DFT results

r2SCAN+rVV10 shifted to the HSE06 gap gives Bi2Sr3Na3P (space group P-62m) a static refractive index n(0) of 2.96, an optical dielectric constant of 8.78, a real refractive index (589 nm) of 3.78, a long-wavelength birefringence of 0.028, an optical birefringence at 589 nm of 0.865 and an E_onset (direct absorption, α = 1/μm) of 1.47 eV. r²SCAN predicts that IrTiSrO6 (space group P312) has a Ti quadrupolar coupling magnitude of 6.19 MHz, a highest Ti NQR frequency of 1.33 MHz, an EFG Vzz (O) of 6.67 ×10²¹ V/m², an EFG asymmetry (O) of 0.24, an O quadrupolar coupling magnitude of 4.13 MHz and a highest O NQR frequency of 1.22 MHz. TPSS predicts that NbTiSi2 (space group Pmc2_1) has a formation enthalpy of -0.73 eV per atom. r²SCAN gives the O_C–V_C center in 4H-silicon carbide (space group P6_3mc) a binding energy Eb for (O_C-V_C)⁴⁺ from O_C²⁺ + V_C²⁺ (positive = bound) of -1.60 eV, a binding energy Eb for (O_C-V_C)²⁺ from O_C²⁺ + V_C⁰ (positive = bound) of 1.29 eV, a binding energy Eb for (O_C-V_C)¹⁺ from O_C¹⁺ + V_C⁰ (positive = bound) of 2.12 eV, a binding energy Eb for (O_C-V_C)⁰ from O_C⁰ + V_C⁰ (positive = bound) of 2.77 eV and a binding energy Eb for (O_C-V_C)¹⁻ from O_C⁰ + V_C¹⁻ (positive = bound) of 2.46 eV. r2SCAN+rVV10 gives V2SrO2F8 (space group C2/m) a valence-band density-of-states effective mass of 11 m_0, a NV (300 K) of 9.6e+20 cm^-3 and an energy separation ΔE to the next valence band of 0.00 eV. r2SCAN+rVV10 predicts that cubic AlAs(110) grown on tetragonal SnO2(110), lattice match 2 has a work of separation of 1.63 J/m^2, a minimum atom–atom distance between film and substrate of 1.75 Å and an interface dipole potential of -1.04 eV. r²SCAN gives amorphous Al54Si46 oxynitride with 5% N (remark: a learned potential made the glass) a ΔEf of -2.889 eV per atom. r2SCAN+rVV10 predicts that NiKAs (space group C2/m) has a resistivity–mean free path product along the worst axis of 55.0 ×10⁻¹⁶ Ω m². r²SCAN gives Ag2CeLaO2Se2 (space group P4mm) a cell volume per atom of 19.9 Å³/atom. r2SCAN+rVV10 gives AgK2Rb3I6 (space group C2/m) a 5p-projected electron count per I site in the occupied bands of 5.7 and an occupied I 5p band centre relative to the VBM of -1.08 eV. r²SCAN gives Ca4Mg2As2BiSb (space group Cm) a directionally averaged hole effective mass (harmonic mean) of 0.475 m_0. HSE06 gives AlCoMnTa (space group F-43m) a formation enthalpy of -0.04 eV per atom.